First-principles data

KCrP2S7 in C2 was studied in HSE06 (remark: other calculations of this phase find no net moment), where its net moment equals 3.00 μB/formula unit.
K3Pd3H7 in Pmmm was studied in r2SCAN+rVV10, where its net moment equals 0.00 μB/formula unit.
Within rev-vdW-DF2, RhTa2S6 in C2/m is found to have a net moment of 0.00 μB/formula unit.
BaIrSiO6 in P312 was studied in LAK (remark: another spin order may be lower), where its net moment equals 3.00 μB/formula unit.